r2SCAN + spin-orbit coupling gives holes in CsSb2S4 in P-1 a Seebeck coefficient at 600 K (doping 1e+18 per cm³) of 636 μV/K, a Seebeck coefficient at 600 K (doping 1e+19 per cm³) of 438 μV/K, a Seebeck coefficient at 600 K (doping 1e+20 per cm³) of 245 μV/K and a Seebeck coefficient at 600 K (doping 1e+21 per cm³) of 82 μV/K. r2SCAN meta-GGA gives hexagonal Ga2P3O9F3 in P63/m, no. 176 a rms displacement at 298 K (Ga, c) of 0.071 Å, a rms displacement at 298 K (Ga, perpendicular to c) of 0.095 Å, a rms displacement at 298 K (P, c) of 0.082 Å, a rms displacement at 298 K (P, perpendicular to c) of 0.077 Å, a rms displacement at 298 K (O, c) of 0.101 Å and a rms displacement at 298 K (O, perpendicular to c) of 0.113 Å. r2SCAN+rVV10 predicts that C6Te2F12 in P21/c has a computed band gap of 2.13 eV. PET-OMAD-S (machine-learned potential) predicts that monoclinic ordered ZnS0.5Se0.25Te0.25 in Pm, no. 6 has a volume of 22.1 Å³/atom. r2SCAN meta-GGA gives La4IrGe2 in C2/m a states at the Fermi level per eV per atom of its element (La 5d) of 1.00, a states at the Fermi level per eV per atom of its element (La 4f) of 0.089, a states at the Fermi level per eV per atom of its element (Ir 5d) of 0.15, a states at the Fermi level per eV per atom of its element (Ge 4s) of 0.032 and a states at the Fermi level per eV per atom of its element (Ge 4p) of 0.24. r2SCAN + spin-orbit coupling predicts that monoclinic Cs3Nb2AsSe11 in Cc, no. 9 has a valence spin splitting of 0.00 meV and a conduction spin splitting of 2 meV. r2SCAN meta-GGA predicts that monoclinic Ag2Cr2USe6 in C2/m, no. 12 has a site moments (Cr) of 3.08 μB and a site moments (U) of 1.94 μB. r2SCAN with HSE06 band edges gives a Sn-on-Zn antisite defect (SnZn) in rhombohedral ZnSnF6 (zinc hexafluorostannate) in R-3, no. 148 (remark: further charges may be stable) a zero phonon line (hole capture at charge 0) of 4.11 eV, a relaxation energy (hole capture at charge 0) of 1.65 eV, a mean phonon energy (hole capture at charge 0) of 53 meV, a lower bound on the Huang Rhys factor (hole capture at charge 0) of 31.2, a classical barrier to nonradiative capture (hole capture at charge 0) of 0.92 eV and an emission peak if radiative (hole capture at charge 0) of 2.47 eV.